Compound, Space group, Functional, Result
tetragonal CdInLa2, "P4/mmm, No. 123", HSE06, unit-cell volume 124.0 Å³; number of formula units Z 1
monoclinic CuC6N2H8Cl, "C2/c, No. 15", r2SCAN+rVV10, unit-cell volume (Z = 8) 1426 Å³; volume per atom 9.900 Å³
monoclinic Na3LuY2P6S18, "P21, No. 4", r2SCAN+rVV10, unit-cell volume 1277 Å³; number of atoms in the cell 60; volume per atom 21.28 Å³
tetragonal ZnAgHf4, "P4/mmm, No. 123", LDA, unit-cell volume 111.9 Å³; number of atoms in the cell 6
rhombohedral IrPbF6, "R-3, No. 148", r²SCAN, unit-cell volume (hexagonal axes) 379.9 Å³; number of formula units Z 3; volume per atom 15.83 Å³
orthorhombic MoTi3Si4, "Pmmm, No. 47", PET-MAD-S 1.6 (machine-learned potential), unit-cell volume 115.5 Å³; number of formula units Z 1
VO, R-3m, r2SCAN+U, unit-cell volume (hexagonal axes) 303.6 Å³; number of atoms in the cell 30
BeCd2ZnTe4, R3m, r²SCAN, "unit-cell volume (hexagonal axes, Z = 3) 728.1 Å³; volume per atom 30.34 Å³"
tetragonal PtMgSrGe2, "I-4m2, No. 119", r2SCAN+SOC, unit-cell volume (Z = 2) 204.4 Å³
Ag3PSe4, I-42m, r2SCAN+rVV10, unit-cell volume 394.9 Å³; number of formula units Z 2; volume per atom 24.68 Å³
BeZn2CdSeTe3, Pm, GGA-PBEsol, unit-cell volume (Z = 1) 211.1 Å³; volume per atom 26.38 Å³
tetragonal Th4Ga3Pd11La2O10, "I4/mmm, No. 139", r²SCAN, unit-cell volume 942.6 Å³; number of atoms in the cell 60